{"formula": "monoclinic Ag2GeTe3", "sg": "#9", "xc": "r2SCAN+rVV10", "unit cell volume [Å³]": 732.5, "number of atoms in the cell": 24}
{"formula": "orthorhombic ordered InP0.5As0.5", "sg": "#29", "xc": "PBE+D3", "cell volume V [Å³]": 405.6, "number of atoms in the cell": 16}
{"formula": "LiPdAgIn", "sg": "F-43m", "xc": "PBEsol", "cell volume (Z = 4) [Å³]": 258.4}
{"formula": "Na2Ni2RuO6", "sg": "C2/m", "xc": "r2SCAN+U", "unit cell volume (Z = 2) [Å³]": 247.3, "volume per atom [Å³]": 11.24}
{"formula": "rhombohedral CaPbS2", "sg": "#166", "xc": "PBE", "conventional cell volume (hexagonal axes, 12 atoms) [Å³]": 303.0}
{"formula": "rhombohedral ordered In0.5Al0.5", "sg": "#166", "xc": "PW91", "unit cell volume (hexagonal axes, 6 atoms) [Å³]": 133.5}
{"formula": "hexagonal Ti2HfC", "sg": "#194", "xc": "PBEsol", "unit cell volume (8 atoms) [Å³]": 119.2}
{"formula": "tetragonal Zr4CoPd", "sg": "#123", "xc": "HSE06", "remark": "doubtful", "volume of the conventional unit cell (Z = 1) [Å³]": 117.1}
{"formula": "trigonal TaWMoAs3", "sg": "#156", "xc": "SevenNet-0 (machine-learned potential)", "unit cell volume (Z = 1) [Å³]": 101.1}
{"formula": "monoclinic hexaindium heptasulfide", "sg": "#11", "xc": "PBEsol", "unit cell volume [Å³]": 586.7, "number of formula units Z": 2}
{"formula": "hexagonal MnPtGa", "sg": "#194", "xc": "PBEsol", "conventional cell volume [Å³]": 85.23, "number of formula units Z": 2, "volume per atom [Å³]": 14.21}
{"formula": "orthorhombic ZnCd3Se4", "sg": "#38", "xc": "HSE06", "volume of the unit cell [Å³]": 461.9, "number of formula units Z": 2}
{"formula": "monoclinic Mg2GeSe4", "sg": "#5", "xc": "PBE", "unit-cell volume [Å³]": 377.5, "number of formula units Z": 2, "volume per atom [Å³]": 26.96}
{"formula": "Sc3AlIr4", "sg": "Im-3m", "xc": "PET-OMAD-S (machine-learned potential)", "cell volume (Z = 2) [Å³]": 247.0}
{"formula": "monoclinic Cd2Ge2As3P", "sg": "#5", "xc": "MACE-MPA-0 (machine-learned potential)", "unit-cell volume (16 atoms) [Å³]": 406.4}
{"formula": "hexagonal Y2Fe3Si", "sg": "#194", "xc": "PBEsol", "volume of the unit cell [Å³]": 183.1, "number of formula units Z": 2}